{"formula": "Cd2Be3O5", "sg": "I-4m2", "xc": "MS0", "calculated minimum direct energy gap [eV]": 1.748}
{"formula": "monoclinic SnFBr", "sg": "P2_1/m", "xc": "rVV10", "calculated minimum direct energy gap [eV]": 2.199}
{"formula": "cubic Pb2AlNbO6", "sg": "Fm-3m", "xc": "DFT (r2SCAN)", "calculated minimum direct energy gap [eV]": 3.196}
{"formula": "In2S2Te", "sg": "I41md", "xc": "hybrid DFT (HSE06)", "calculated minimum direct energy gap [eV]": 2.522}
{"formula": "monoclinic MgZn2HgTe4", "sg": "Pm", "xc": "rSCAN", "calculated minimum direct energy gap [eV]": 0.990}
{"formula": "monoclinic SbNS2F6", "sg": "C2/m", "case": "at 4 GPa", "xc": "HSE06+D3", "calculated minimum direct energy gap [eV]": 3.398}
{"formula": "AuS", "sg": "C2/m", "case": "-0.75% biaxial strain in the (100) plane", "xc": "rev-vdW-DF2", "calculated minimum direct energy gap [eV]": 1.074}
{"formula": "hexagonal ZnS", "sg": "P6_3mc", "case": "+2% biaxial strain in the (0001) plane", "experiment": "unstrained ZnS (sphalerite, F-43m): band gap = 3.67 eV", "xc": "HSE06@PBE", "calculated minimum direct energy gap [eV]": 3.058}